1. Ge1 Ta1 W2 (No. 40): DFT (r2SCAN) net magnetic moment μ 0.00 μ_B/atom